{"formula": "VO2", "sg": "Pbca", "experimental value": "VO2 (P21/c): refractive index = 2.59, refractive index = 2.76 (at 3400 nm)", "xc": "r2SCAN+U shifted to the HSE06 gap", "n_a(589 nm)": 2.78, "refractive index n along [010] at λ = 589 nm": 3.29, "index of refraction along c at a wavelength of 589 nm": 3.31}